Computed values

With r2SCAN meta-GGA, we obtain for BeSnAsP [Cc] a bulk modulus of 73 GPa. Calculations on Vac(B) in Sr2BN2F [Pnma, orthorhombic] with r2SCAN with HSE06 band edges yield a unpaired electrons (charge +2) of 1, a unpaired electrons (charge +1) of 2, a unpaired electrons (charge 0) of 1, a unpaired electrons (charge -1) of 0.00 and a unpaired electrons (charge -3) of 0.00. With r2SCAN+rVV10 with HSE06 band edges, we obtain for S(i) in La3SbS6 [Cmc21, orthorhombic] (in the growth limit that most favours this defect) (remark: further charges may be stable) a formation energy with Fermi level in mid gap of 0.55 eV. With DFT (PBEsol), we obtain for SrMg2Ti2O7 [Imm2, orthorhombic] (under an applied pressure of 8 GPa) a lowest optical phonon at the zone centre (negative if imaginary) of -105.7 cm⁻¹, a mean electronic relative permittivity of 5.226 and a long-wavelength refractive index (mean over directions) of 2.286. With r2SCAN+rVV10, we obtain for C2H6N4S [P-1, triclinic] a bulk modulus of 14 GPa. Calculations on KErS2 [R-3m, rhombohedral] with r2SCAN+rVV10 yield a rms displacement along one axis at 298 K (K) of 0.116 Å, a rms displacement along one axis at 298 K (Er) of 0.083 Å and a rms displacement along one axis at 298 K (S) of 0.088 Å. With r2SCAN+U, we obtain for Sr3Fe2ZrO9 [P-3m1, trigonal] a states at the Fermi level per eV per atom of its element (Sr 4d) of 0.001, a states at the Fermi level per eV per atom of its element (Fe 3d) of 0.085, a states at the Fermi level per eV per atom of its element (Zr 4d) of 0.012 and a states at the Fermi level per eV per atom of its element (O 2p) of 0.067. Calculations on Sn on Bi's site in tetragonal scheelite BiVO4 [I41/a] with r2SCAN with HSE06 band edges yield a zero phonon line (hole capture at charge -1) of 1.87 eV, a relaxation energy (hole capture at charge -1) of 0.75 eV, a mean phonon energy (hole capture at charge -1) of 54 meV, a lower bound on the Huang Rhys factor (hole capture at charge -1) of 14.1, a classical barrier to nonradiative capture (hole capture at charge -1) of 0.41 eV and an emission peak if radiative (hole capture at charge -1) of 1.12 eV. With HSE06 + SOC, we obtain for electrons in K2Si4O9 [P63/m] a Seebeck coefficient at 900 K (doping 1e+18 per cm³) of -537 μV/K, a Seebeck coefficient at 900 K (doping 1e+19 per cm³) of -340 μV/K and a Seebeck coefficient at 900 K (doping 1e+20 per cm³) of -159 μV/K. With r2SCAN meta-GGA, we obtain for TiPd8Ge2 [C2/m, monoclinic] a mean Bader basin volume (Ti) of 9.7 Å³, a mean Bader basin volume (Pd) of 16.3 Å³ and a mean Bader basin volume (Ge) of 12.7 Å³. Calculations on C6H9N3O2 [P21] with r2SCAN + SOC yield a valence spin splitting of 0.00 meV and a conduction spin splitting of 0.00 meV. Calculations on Co5Ga3 [Cmmm, orthorhombic] with r2SCAN meta-GGA yield an elastic constant (C44) of 50.1 GPa, an elastic constant (C55) of 130 GPa and an elastic constant (C66) of 131 GPa.